DFT results

Formula, Space group, System, lab value, Functional, Result
tetragonal ordered Cd₀.₈Zn₀.₂S, #119, -2.4% biaxial strain in the (001) plane, -, WC, volume 23 Å³ per atom
orthorhombic CuHg₂AlTe₄(110) slab, #31, "outermost layer CuTe, subsurface HgTe", -, r2SCAN+rVV10, computed gap at face 0.52 eV
tetragonal NaBa₂CuO₄, #123, -, -, r2SCAN shifted to the HSE06 gap, refractive index at long wavelengths 2.05; electronic permittivity 4.19; refractive index at 589 nm 2.17; birefringence at long wavelengths 0.245; birefringence at 589 nm 0.352; onset of direct absorption at 1 per μm 2.72 eV
hexagonal YNiZn, #189, -, -, DFT-r2SCAN, interband ε2 (3 eV) 12; interband ε2 (5 eV) 5.6
B1 ZnO, -, -0.5% uniaxial strain along [111], "unstrained ZnO (hexagonal, P63mc): refractive index 2.02 (anisotropic), size of the birefringence 0.016 (at 589 nm); unstrained ZnO (wurtzite, P63mc): electronic permittivity 3.7 (298 K)", r2SCAN+D4, lowest optical phonon at the zone centre (negative if imaginary) 248.0 cm⁻¹; mean electronic relative permittivity 4.735; long-wavelength refractive index (mean over directions) 2.176; birefringence (extraordinary less ordinary index) -0.005
rhombohedral Bi₆SnSe₁₀, #166, -, -, r2SCAN+rVV10 and r2SCAN, strongest infrared line 66 cm-1; strongest infrared line's intensity 5487 km/mol; total infrared intensity 8913 km/mol; highest polar longitudinal frequency 181 cm-1
tetragonal MgBeSi₂As₄, #82, -, -, DFT-r2SCAN, elastic constant (C11) 114 GPa; elastic constant (C12) 50.0 GPa; elastic constant (C13) 54.3 GPa; elastic constant (C33) 114 GPa; elastic constant (C44) 56.5 GPa; elastic constant (C66) 52.4 GPa
monoclinic InAl₂Sb₃, #9, -, -, MACE-MPA-0 (machine-learned potential), volume 32 Å³ per atom
rhombohedral ordered ZnSe₀.₈S₀.₂, #160, holes, -, r2SCAN+SOC, "highest power factor over relaxation time (with a coefficient of at least 100 microvolt per K, 300 K) 3.4 ×10¹⁰ W/(m K² s); highest power factor over relaxation time (with a coefficient of at least 100 microvolt per K, 600 K) 15 ×10¹⁰ W/(m K² s)"
hexagonal La₅Pb₃As, #193, -, -, DFT-r2SCAN, interband ε2 (3 eV) 12; interband ε2 (5 eV) 8.2
C4H6N8S2, P21/c, "C vacancy, site 4e at 0.4 0.07 0.14", -, r2SCAN+rVV10 with HSE06 band edges, transition level above valence band (0/-1) 3.57 eV; transition level below conduction band (0/-1) 0.99 eV; transition level above valence band (-1/-2) 4.00 eV; transition level below conduction band (-1/-2) 0.56 eV
TaNbInC, P-3m1, -, -, DFT-r2SCAN, absorption of a small sphere in water (400 to 700 nm) 11 μm²/μm³; absorption of a small sphere in water (700 to 1350 nm) 6.1 μm²/μm³
trigonal CsHgMoCl₆, #149, -, -, r2SCAN+U+rVV10, energy above hull 46 meV/atom; density 3.59 g/cm³; formation energy with spin-orbit coupling -1.344 eV/atom
monoclinic C₉H₄MnN₂O₄, #14, -, -, r2SCAN+rVV10, elastic constant (C11) 60.8 GPa; elastic constant (C12) 37.1 GPa; elastic constant (C13) 47.8 GPa; elastic constant (C22) 41.7 GPa; elastic constant (C23) 27.9 GPa; elastic constant (C33) 58.7 GPa
U2O3Br4, C2/m, -, -, r2SCAN+rVV10, nearest neighbours (U–O) 2.05 Å; nearest neighbours (U–Br) 2.66 Å
K3Th2PuSe6, C2/m, -, -, r2SCAN+rVV10, computed band gap 0.0 eV
rhombohedral Tl₃SbS₃, #160, -, -, r2SCAN+rVV10, mean Bader basin volume (Tl) 29.2 Å³; mean Bader basin volume (Sb) 23.7 Å³; mean Bader basin volume (S) 27.4 Å³
tetragonal CsLi₄BaSrLaAl₁₂N₁₆, #82, -, -, DFT-HSE06, computed least direct gap 3.82 eV
orthorhombic BaGaF₅, #19, -, -, DFT-r2SCAN, largest Pockels coefficient 0.64 pm/V; largest n3r 2.28 pm/V; largest n3r over the permittivity along the field 0.25 pm/V
filled skutterudite BaRu₄P₁₂, -, -, -, DFT-r2SCAN, root-mean-square Fermi velocity 2.99 10⁵ m/s
orthorhombic NaO₂, #58, -, -, DFT-r2SCAN, field gradient Vzz (Na) -0.61 ×10²¹ V/m²; field gradient's asymmetry (Na) 0.42; quadrupole coupling size (Na) 1.54 MHz; highest NQR line (Na) 0.793 MHz; field gradient Vzz (O) -25.8 ×10²¹ V/m²; field gradient's asymmetry (O) 0.81
orthorhombic YMgInSn, #47, -, -, DFT-r2SCAN, states at the Fermi level 0.43 per eV per atom
monoclinic K₂Mn₃F₈, #12, -, -, r2SCAN+U, mean Bader basin volume (K) 20.0 Å³; mean Bader basin volume (Mn) 10.4 Å³; mean Bader basin volume (F) 16.6 Å³
2H-AgCoO2, P63/mmc, C on O's site, -, r2SCAN with HSE06 band edges, transition level above valence band (-1/-2) 2.44 eV; transition level below conduction band (-1/-2) 0.33 eV